Calculated properties

We ran r2SCAN+rVV10 on Y2PdCu3Ga4 [P-4m2] and found that its volume of the unit cell is 169.1 Å³ and its number of formula units Z is 1.
When PbCu4Co6Mn2O16 [C2/m] is calculated with r2SCAN+U, the unit cell volume is 646.7 Å³ and the number of atoms in the cell is 58.